Calculated properties

With r²SCAN with HSE06 band edges, we obtain for an O_i center in Ca3WO6 (calcium tungsten oxide) [P2_1/c, No. 14] (remark: further charges may be stable) a transition level ε(2+/1+) measured from the VBM of 0.86 eV, a transition level ε(2+/1+) measured down from the CBM of 3.82 eV, a transition level ε(1+/0) measured from the VBM of 1.29 eV, a transition level ε(1+/0) measured down from the CBM of 3.39 eV, a transition level ε(0/2-) measured from the VBM of 2.93 eV and a transition level ε(0/2-) measured down from the CBM of 1.75 eV. Calculations on Al on Be's site in chalcopyrite BeSiN2 [I-42d] with r²SCAN with HSE06 band edges yield a transition level ε(1+/0) measured from the VBM of 4.80 eV and a transition level ε(1+/0) measured down from the CBM of 0.07 eV. With HSE06 hybrid DFT, we obtain for a Pt_Hf center in non-crystalline HfO2 (mean of the individual site values) (remark: this method failed its lab check; a learned potential made the glass) a transition level ε(2-/4-) measured from the VBM of 3.78 eV and a transition level ε(2-/4-) measured down from the CBM of 1.84 eV. Calculations on F on C's site in 4H-SiC [P63mc] with HSE06 hybrid DFT yield a transition level ε(3+/1+) measured from the VBM of 1.11 eV, a transition level ε(3+/1+) measured down from the CBM of 2.03 eV, a transition level ε(1+/0) measured from the VBM of 2.86 eV, a transition level ε(1+/0) measured down from the CBM of 0.28 eV, a transition level ε(0/1-) measured from the VBM of 3.02 eV and a transition level ε(0/1-) measured down from the CBM of 0.12 eV. Calculations on Mg on Cu's site in Cu2B2SeS3 [C2] with r²SCAN with HSE06 band edges yield a transition level ε(1+/1-) measured from the VBM of 2.13 eV and a transition level ε(1+/1-) measured down from the CBM of 0.44 eV. With r2SCAN meta-GGA, we obtain for V_As–V_B in zinc blende BAs (remark: v_As–v_B can rearrange into a lower defect) a transition level ε(1+/0) measured from the VBM of -0.09 eV. Calculations on a Cd_i center in ordered Cd0.5Zn0.5Se [Pmn2_1, No. 31] with r²SCAN+rVV10 with HSE06 band edges (remark: further charges may be stable) yield a transition level ε(2+/1+) measured from the VBM of 1.34 eV, a transition level ε(2+/1+) measured down from the CBM of 0.51 eV, a transition level ε(1+/0) measured from the VBM of 1.59 eV and a transition level ε(1+/0) measured down from the CBM of 0.26 eV. With HSE06 hybrid DFT, we obtain for a V_Mg center in SrCaMgSbAs [Cmc2_1, No. 36] a transition level ε(4+/3+) measured from the VBM of 0.09 eV, a transition level ε(4+/3+) measured down from the CBM of 1.47 eV, a transition level ε(1-/2-) measured from the VBM of 0.21 eV and a transition level ε(1-/2-) measured down from the CBM of 1.35 eV. With r2SCAN meta-GGA, we obtain for P on S's site next to Ti on Mo's site in 2H-MoS2 [P63/mmc] (remark: at or just beyond a band edge in HSE06) a transition level ε(0/1-) measured from the VBM of -0.14 eV. Calculations on a Na_i center in cubic diamond (C) with r²SCAN with HSE06 band edges (remark: further charges may be stable) yield a transition level ε(1+/0) measured from the VBM of 3.81 eV and a transition level ε(1+/0) measured down from the CBM of 1.50 eV. Calculations on an Al_Be center in BeSnP2 (beryllium tin phosphide) [I-42d, No. 122] with HSE06 hybrid DFT yield a transition level ε(1+/0) measured from the VBM of 1.61 eV and a transition level ε(1+/0) measured down from the CBM of 0.04 eV. Calculations on interstitial H in Al4(P2S6)3 [C2] with r²SCAN+rVV10 with HSE06 band edges yield a transition level ε(1+/1-) measured from the VBM of 1.87 eV and a transition level ε(1+/1-) measured down from the CBM of 1.33 eV.